DFT results

With DFT (r2SCAN), we obtain for rhombohedral CaMgSe₂ in R3̄m, rhombohedral a conventional cell volume (hexagonal axes) of 278.6 Å³, a number of formula units Z of 3 and a volume per atom of 23.21 Å³.

With DFT (r2SCAN), we obtain for monoclinic NbO₂ in C2/m, monoclinic a unit-cell volume of 324.6 Å³, a number of formula units Z of 8 and a volume per atom of 13.53 Å³.

With r2SCAN+U, we obtain for rhombohedral Mg₂HfTiO₆ in R3, rhombohedral a volume of the conventional unit cell (hexagonal axes) of 324.0 Å³ and a number of atoms in the cell of 30.

With r2SCAN+rVV10, we obtain for Ta2Pt3S8 in Pbam a unit-cell volume (26 atoms) of 515.3 Å³.

Calculations on cubic CsGeI₃ in Pm3̄m, cubic with MACE-MPA-0 (machine-learned potential) yield a unit cell volume (5 atoms) of 218.7 Å³.

Calculations on tetragonal Pb₂ZrTiO₆ in I4mm, tetragonal with DFT-PBEsol yield a cell volume (20 atoms) of 266.6 Å³.

With DFT (r2SCAN), we obtain for Y3IrIn in Fmmm a cell volume (Z = 8) of 1028 Å³.

Calculations on rhombohedral Cs₃Rb₂LiSb₂ in R3̄m, rhombohedral with DFT (r2SCAN) yield a volume of the unit cell (hexagonal axes, 24 atoms) of 1062 Å³.

Calculations on triclinic Hg₃Cd₈TaSe₁₂ in P1, triclinic with r2SCAN+rVV10 yield a volume of the conventional unit cell (24 atoms) of 691.0 Å³.

With DFT (r2SCAN), we obtain for KGdCuO3 in C2/m a unit cell volume of 344.9 Å³ and a number of atoms in the cell of 24.

Calculations on cubic RaBe₁₃ in Fm3̄c, cubic with DFT (r2SCAN) yield a cell volume (112 atoms) of 1242 Å³.

Calculations on rhombohedral MgSc₂Se in R3̄m, rhombohedral with MS2 yield a unit-cell volume (hexagonal axes) of 275.7 Å³ and a number of formula units Z of 3.

With PET-MAD-S 1.6 (machine-learned potential), we obtain for ScAlN2 in P-4m2 a unit cell volume of 49.46 Å³ and a number of formula units Z of 1.

Calculations on LiCaAs in P63/mmc with DFT-PBE yield a unit cell volume of 125.4 Å³, a number of atoms in the cell of 6 and a volume per atom of 20.90 Å³.

Calculations on Th2Bi in P4/nmm with DFT (r2SCAN) yield a volume of the conventional unit cell of 194.8 Å³, a number of atoms in the cell of 6 and a volume per atom of 32.46 Å³.

With DFT-PBEsol, we obtain for trigonal Ba₃RuSb₂O₆ in P3̄m1, trigonal a volume of the conventional unit cell of 200.0 Å³ and a number of formula units Z of 1.

With rVV10, we obtain for tetragonal GeH₂ in P4₃2₁2, tetragonal a cell volume V of 157.6 Å³ and a number of formula units Z of 4.

With DFT-PBE, we obtain for trigonal TaNbC₂ in P3̄m1, trigonal a unit cell volume of 47.44 Å³ and a number of formula units Z of 1.

With optB86b-vdW, we obtain for CsBiO in P-3m1 a volume of the unit cell (12 atoms) of 394.9 Å³.

Calculations on ZnAl2SiN4 in I-42m with DFT-PBEsol (remark: doubtful: it relaxed to a cell whose proportions differ from the given one's by over 8%) yield a volume of the unit cell (Z = 2) of 165.6 Å³ and a volume per atom of 10.35 Å³.

With DFT (r2SCAN), we obtain for Mg2Zn3Se3Te2 in Cm a volume of the unit cell of 530.3 Å³, a number of formula units Z of 2 and a volume per atom of 26.51 Å³.

With DFT-PBEsol, we obtain for monoclinic HgMg₅Te₆ in Cm, monoclinic a unit cell volume (24 atoms) of 806.1 Å³.

Calculations on tetragonal Ta₅Ga₃ in I4/mcm, tetragonal with DFT (r2SCAN) yield a unit-cell volume of 530.9 Å³ and a number of formula units Z of 4.

With r2SCANh, we obtain for monoclinic CuMg₂₃Cd₇GaO₃₂ in Cm, monoclinic a unit cell volume (Z = 2) of 1615 Å³.